[PET-OMAD-S (machine-learned potential)] NbTaC2 (space group R-3m, rhombohedral): unit cell volume (hexagonal axes) = 131.9 Å³, number of formula units Z = 3
[SevenNet-l3i5 (machine-learned potential)] wurtzite CdO (space group P63mc, hexagonal): unit cell volume (Z = 2) = 68.45 Å³
[PBEsol] ordered Zr0.5Ti0.5Si (space group Pmn21, orthorhombic): unit cell volume = 127.3 Å³, number of atoms in the cell = 8
[r2SCAN] In2Zn3N4 (space group R3m, rhombohedral): unit cell volume (hexagonal axes, Z = 3) = 383.4 Å³, volume per atom = 14.20 Å³
[PBEsol] Sc4SbTe3 (space group Pmm2, orthorhombic): unit cell volume = 198.3 Å³, number of formula units Z = 1
[r2SCAN] ZnNi3 (space group Pm-3m, cubic): unit cell volume (Z = 1) = 44.08 Å³
[PBEsol] TaAs (space group Fm-3m): unit cell volume (Z = 4) = 141.0 Å³
[PBEsol] MgHgS2 (space group Pmn21): unit cell volume = 175.3 Å³, number of formula units Z = 2
[r²SCAN+U] Ca3Mn2Ge3O12 (space group I41/a): unit cell volume (Z = 8) = 1878 Å³, volume per atom = 11.74 Å³
[PBEsol] SnCs2F6 (space group P-3m1, trigonal): unit cell volume (Z = 1) = 171.1 Å³
[SevenNet-l3i5 (machine-learned potential)] GaAl2InO6 (space group R3): unit cell volume (hexagonal axes, 30 atoms) = 303.0 Å³
[PBE] Ni3P (space group P6322, hexagonal): unit cell volume (8 atoms) = 99.63 Å³
[PET-MAD-S 1.6 (machine-learned potential)] vacancy-ordered double perovskite PtCs2Cl6 (space group Fm-3m, cubic): unit cell volume = 1104 Å³, number of formula units Z = 4
[r2SCAN] Pd15VMg4 (space group P4/mmm, tetragonal): unit cell volume (Z = 1) = 300.8 Å³
[GFN1-xTB (tight binding)] NbTiSe4 (space group C2/m, monoclinic): unit cell volume (Z = 4) = 515.3 Å³
[r2SCAN] CrLi5S3 (space group P4/nmm, tetragonal): unit cell volume (18 atoms) = 278.8 Å³